Compound	Symmetry	Theory	dω/dP of the highest-frequency Γ-point mode [cm⁻¹ per GPa]	Mode Grüneisen parameter of the highest-frequency zone-center phonon	Pressure-induced shift rate of the highest-frequency Raman peak [cm⁻¹ per GPa]	Minimum Grüneisen parameter of zone-center modes above 50 cm⁻¹	Bulk modulus under hydrostatic pressure [GPa]	Frequency of the highest optical mode at q = 0 neglecting LO–TO splitting [1/cm]
BeAlCrSe4	Imma	r2SCAN	9.34	1.74	11.45	-0.26	81	431